Simulation summary

## Ba₅CaTe₆ (C2/m, #12), at 600 K
r2SCAN+rVV10 results
lattice thermal conductivity along the a axis: 1.8 W/(m·K)
lattice thermal conductivity along the b axis: 1.7 W/(m·K)
κ_L,c: 1.8 W/(m·K)

## BaMnO₂Br (Cmcm, #63), at 300 K
r2SCAN+U results
lattice thermal conductivity along the a axis: 3.9 W/(m·K)
lattice thermal conductivity along the b axis: 1.4 W/(m·K)
κ_L,c: 9.5 W/(m·K)

## GeSbTe₃ (R3̄, #148), at 600 K
r2SCAN+rVV10 results
κ_lat: 0.90 W/(m·K)
phonon thermal conductivity of the isotopically pure crystal: 0.91 W/(m·K)
lattice thermal conductivity at a grain size of 100 nm: 0.74 W/(m·K)
phononic thermal diffusivity: 0.72 mm²/s
heat capacity at constant volume (C_v): 1.26 MJ/(m³ K)
heat-capacity-weighted anharmonic linewidth-to-frequency ratio in percent: 5.3

## Sr₂Sb₂O₅ (Pnma, #62), at 300 K
r2SCAN meta-GGA results
κ_lat: 3.0 W/(m·K)
phonon thermal conductivity of the isotopically pure crystal: 3.0 W/(m·K)
lattice thermal conductivity at a grain size of 100 nm: 2.0 W/(m·K)
phononic thermal diffusivity: 1.6 mm²/s
heat capacity at constant volume (C_v): 1.89 MJ/(m³ K)
heat-capacity-weighted anharmonic linewidth-to-frequency ratio in percent: 2.6